GaPt deposited on a-SiO2 / r2SCAN (remark: a learned potential made the glass) / Φm,eff: 4.34 eV / Φm,vac (separated metal slab): 4.57 eV / W_sep (unrelaxed): 0.132 J/m²
NiZr deposited on a-ZrO2 / r2SCAN (remark: a learned potential made the glass; this method failed a lab check: effective work function on HfO₂) / Φm,eff: 3.697 eV
crystalline MoAlN2 deposited on a-HfO2, with 2 O/nm² at the interface / r2SCAN (remark: a learned potential made the glass; this method failed its lab check) / Φm,eff: 4.256 eV